crystal  space group  theory  result
RbSnH3  R3m  r²SCAN+rVV10  unit cell volume (hexagonal axes, Z = 3) 304.9 Å³
In2CO  P3m1  DFT-PBE  unit cell volume 67.88 Å³; number of formula units Z 1
RbBiGaF7  P-1  DFT (r2SCAN)  unit cell volume (20 atoms) 313.2 Å³
SrAlGeH  P3m1  r²SCAN+rVV10  unit cell volume (Z = 1) 76.72 Å³
Ta5NbIr4Pt2Al4Sb2  C2  DFT (r2SCAN)  unit cell volume (36 atoms) 674.6 Å³; volume per atom 18.74 Å³
B2NP  R3m  DFT (r2SCAN)  unit cell volume (hexagonal axes, Z = 3) 105.7 Å³; volume per atom 8.808 Å³
CsTl2SF  P21/m  r²SCAN+rVV10  unit cell volume 301.5 Å³; number of formula units Z 2
calcium pyroantimonate  C2/m  DFT (r2SCAN)  unit cell volume 354.8 Å³; number of atoms in the cell 22
scandium lutetium fluoride ScLuF6  P2/m  DFT-PBEsol  unit cell volume (Z = 1) 102.6 Å³
SnC2NH8I3  P1  optB86b-vdW  unit cell volume 259.6 Å³; number of atoms in the cell 15
fcc copper  -  DFT-PBEsol  unit cell volume (4 atoms) 45.80 Å³
tantalum carbide Ta3C2  P-3m1  hybrid DFT (HSE06)  unit cell volume (5 atoms) 63.66 Å³
zirconium tin carbide MAX phase  -  r²SCAN+rVV10  unit cell volume (8 atoms) 143.4 Å³
indium sulfide In4S3  R-3m  PET-MAD-S 1.6 (machine-learned potential)  unit cell volume (hexagonal axes, Z = 3) 503.7 Å³; volume per atom 23.99 Å³
Sc6SiSe3S2  C2/m  PET-OMAD-S (machine-learned potential)  unit cell volume 452.1 Å³; number of formula units Z 2
AgBrCl6  R-3  r²SCAN+rVV10  unit cell volume (hexagonal axes, 24 atoms) 586.6 Å³